Lu3BC3 (Cmcm) / r²SCAN + SOC (remark: The undoped crystal's own electrons and holes change the coefficient by 10 μV/K or more up to 10²¹ per cm³ at 300 K, up to 10²¹ at 600 K and up to 10²¹ at 900 K, and the second set's often at heavier doping and lower temperature too. Those values, of which some even have their sign reversed, hang on the overlap, and on giving electrons and holes the same relaxation time. r2SCAN can close a real gap) / c-axis electrical conductivity per relaxation time σ/τ of the undoped material at 300 K 89 ×10¹⁸ per Ω m s / c-axis electrical conductivity per relaxation time σ/τ of the undoped material at 600 K 90 ×10¹⁸ per Ω m s / c-axis electrical conductivity per relaxation time σ/τ of the undoped material at 900 K 90 ×10¹⁸ per Ω m s
TaNi2 (001) on top of Cu (111), coincidence cell 3 / r²SCAN+rVV10 / W_sep 3.83 J/m² / shortest nearest-neighbor distance across the interface 2.30 Å / contact potential difference 0.280 eV
Fe2P2O7 (iron(II) diphosphate) (P-1) / r²SCAN+U / effective mass of holes at 39° to the bc-plane normal 35 m_0 / hole effective mass at 38° from the c axis 48 m_0
InNi4Yb7Ge12 (P4/m) / DFT-r2SCAN / lightness (L*) 77 / CIE 1976 a* coordinate 0.00 / color parameter b* -1 / colour coordinate C* (CIELAB) 1
C9H12ClN (P-1) / r²SCAN+rVV10 / stiffness matrix element C24 -0.8 GPa / stiffness matrix element C25 -0.9 GPa / stiffness matrix element C26 -0.1 GPa / stiffness matrix element C34 -0.2 GPa / stiffness matrix element C35 1.0 GPa / stiffness matrix element C36 1.9 GPa
57R-SiC (R3m), (01-12) surface, ending in SiC (out of Si4C4) over half a plane of Si4C4, Si3C3 (out of Si4C4), Si2C2 (out of Si3C3) and Si4C4 and, on the other side, ending in SiC (out of Si3C3) over SiC (out of Si4C4), half a plane of Si4C4, Si4C4, Si3C3 (out of Si4C4) and Si3C3 / DFT-r2SCAN / average surface energy 3.74 J/m² / azimuthally averaged mean surface stress (tensile > 0) -0.8 N/m; vs measured: SiC (phase not stated): mean surface energy 2.8 J/m² (ceramic)
Sr3GaP3 (Cmce) / r²SCAN+rVV10 shifted to the HSE06 gap / calculated optical absorption onset relative to E_g 0.37 eV / photon energy at which the direct absorption coefficient reaches 10 μm⁻¹ 2.45 eV / linear absorption coefficient (direct transitions, 589 nm) 4.2 per μm / ideal solar cell efficiency for a 0.5 μm thick absorber with direct absorption only 22.1 %
In5GaP5As (Pmm2), neutral In vacancy (site 5 of 5), 24-atom cell / rMS-RPBEl / calculated largest E_g near the Fermi energy 0.495 eV / calculated occupied-unoccupied gap 0.000 eV
Lu2AgC (R-3m) / mBEEF / electronic DOS in a window of about ±0.2 eV centered on the Fermi energy 0.735 states/eV per atom / average band velocity magnitude at E_F 3.747 10⁵ m/s
ZnCdS2 (Pmc21), Vac_Cd defect / DFT-HSE06 (remark: further charges may be stable) / trap level E_t − E_v (2+/0) 0.77 eV / trap depth E_c − E_t (2+/0) 1.85 eV / trap level E_t − E_v (0/2-) 1.04 eV / trap depth E_c − E_t (0/2-) 1.58 eV
RhO(OH) (rhodium(III) oxide hydroxide) (Pmn21) / DFT-r2SCAN / energy above the ground-state hull 0.0 meV atom⁻¹ / E_coh 4.39 eV per atom / ρ 6.83 g/cm3
InPd7Sb2P2 (I4/mmm) / DFT-r2SCAN / Fermi-level density of states 0.31 per eV per atom
BaZnTe2O7 (Ama2) / DFT-r2SCAN / calculated volume deformation potential of the minimum direct band gap -0.77 eV / bulk modulus 79.9 GPa
NbTi4C4 (I4/m) / DFT-r2SCAN / Δa/a (%) per 1% ΔV/V 0.34 / percentage change in lattice constant c for a volume change of 1% 0.31
SnNb6Ti2 (C2/m) / DFT-r2SCAN / ħω_p 2.88 eV / Fermi-surface rms average of v_F 2.41 ×10⁵ m/s / resistivity–mean free path product (ρλ) 15.5 ×10⁻¹⁶ Ω m² / minimum plasma frequency 2.64 eV / maximum plasma frequency 3.12 eV / ρλ product along the best axis 13.9 ×10⁻¹⁶ Ω m²
Cs2H2F (C2/m) / r²SCAN+rVV10 / mean atomic volume 25.7 Å³/atom